Simulation summary

Calculations on the (100) surface plane of B2 IrY (top layer half a layer of Ir, then Y) with r2SCAN yield a work function of 3.83 eV.
With r2SCAN, we obtain for the (100) surface of Pd2MnSn in Fm-3m (ending in MnSn over 2 Pd) a work function of 4.09 eV.
With r2SCAN, we obtain for the (10-10) surface plane of AgCo in P-3m1, #164 (thickness t = 4.7 Å) a work function of 4.51 eV.
Calculations on the (10-10) surface plane of N2Zr3 in R-3c, #167 with r2SCAN yield a work function of 3.29 eV.
Calculations on the (001) surface plane of Ba4OSn2 in P2_1/m, #11 (top layer 2 Ba, then Sn) with r2SCAN yield a work function of 2.01 eV.
With r2SCAN, we obtain for the (20-21) surface plane of Hf3Sn in P6_3/mmc, #194 a work function of 4.08 eV.
Calculations on the (11-20) surface plane of Cu9La2Mn3P7 in P-6, #174 (top layer Mn (out of MnCu), then P) with r2SCAN yield a work function of 3.62 eV.
With r2SCAN, we obtain for the (11-20) surface plane of Rh3Se8 in R-3, #148 (top layer half a layer of RhSe2, then Se) a work function of 5.24 eV.
With r2SCAN, we obtain for the (10-10) surface plane of Ba3HfO9Sc2 in P-3m1, #164 (top layer half a layer of O, then BaScO, 2 O and BaHfO) a work function of 5.20 eV.
Calculations on the (0001) surface of Th2Os in P-3m1 with r2SCAN+rVV10 yield a work function of 2.88 eV.
With r2SCAN, we obtain for the (0001) surface plane of hexagonal NTa2 in P-31m, #162 a work function of 4.85 eV.
With r2SCAN, we obtain for the (10-1) surface of CrMnSi2 in P21 a work function of 4.92 eV.
With r2SCAN, we obtain for the (011) surface plane of CuGe6Y2 in Amm2, #38 (top layer half a layer of Ge, then Ge and Ge) a work function of 4.39 eV.
With HSE06, we obtain for the (311) surface of fluorite-type PtSn2 in Fm-3m (7.8 Å film) a work function of 4.57 eV.
With r2SCAN, we obtain for the (001) surface plane of B2MoNiW in Imm2, #44 (top layer W, then Mo) a work function of 4.78 eV.
With r2SCAN, we obtain for the (001) surface plane of CCoLu in P4_2/mmc, #131 (top layer CoC, then Lu) a work function of 5.30 eV.
With r2SCAN, we obtain for the (001) surface plane of LaRu2Si2 in I4/mmm, #139 (top layer Si, then 2 Ru) a work function of 4.95 eV.
With PBEsol, we obtain for the (010) surface plane of CoNbP in Pnma, #62 (thickness t = 5.4 Å) a work function of 4.48 eV.
With r2SCAN, we obtain for the (111) surface plane of CrB-type BMo (top layer B, then Mo) a work function of 4.74 eV.
With r2SCAN+SOC, we obtain for the (100) surface plane of IrMgPtTi in I-4m2, #119 (thickness t = 6.2 Å) a work function of 4.44 eV.
With r2SCAN, we obtain for the (100) surface plane of Ga2LaPd2 in P4/nmm, #129 a work function of 3.91 eV.
Calculations on the (10-10) surface plane of Ni4Si2Zr3 in P-62m, #189 (thickness t = 21.8 Å) with vdW-DF3-opt1 yield a work function of 3.98 eV.
With r2SCAN, we obtain for the (001) surface plane of SeTi in Pnma, #62 (top layer Se, then Ti) a work function of 4.06 eV.
Calculations on the (111) surface plane of Ra3Sn in Pnma, #62 with r2SCAN yield a work function of 2.22 eV.
With r2SCAN, we obtain for the (110) surface plane of Al4PtRh3 in P4/mmm, #123 (thickness t = 10.4 Å) a work function of 4.82 eV.
With r2SCAN+rVV10, we obtain for the (103) surface plane of LaPdSb2 in P4/nmm, #129 a work function of 4.02 eV.
With HSE06, we obtain for the (100) surface plane of BaPt4Si4 in I4/m, #87 (thickness t = 16.9 Å) a work function of 4.15 eV.
Calculations on the (101) surface plane of CCrGeMn2 in I4/mcm, #140 (top layer Mn, then CrGe, Mn and C) with r2SCAN yield a work function of 4.36 eV.
Calculations on the (100) surface plane of NbPt2Ti5 in P-4m2, #115 (top layer TiNbPt, then Ti) with r2SCAN yield a work function of 4.33 eV.
With r2SCAN, we obtain for the (110) surface plane of GaN4Ti8 in I4/m, #87 (top layer half a layer of Ga, then Ti) a work function of 3.68 eV.
With SOGGA, we obtain for the (010) surface plane of CuPd4Sn in C2/m, #12 (thickness t = 12.9 Å) a work function of 4.55 eV.
Calculations on the (110) surface of YGe2 in Cmmm (ending in half a plane of Ge over Ge and Ge) with r2SCAN yield a work function of 4.06 eV.